Simulation summary

We ran PBEsol+DMFT on CaRuO4F (C2/m) and found that its electronic heat capacity coefficient γ is 27.048 mJ/(mol K²).
When Ni₂RhS₄ (Imma) is calculated with r2SCAN meta-GGA, the energy above hull is 0.0 meV/atom, the cohesive energy is 4.33 eV/atom, the states at Fermi level is 0.51 per eV per atom, the unenhanced Sommerfeld coefficient is 8.33 mJ/(mol K²) and the density is 5.32 g/cm³.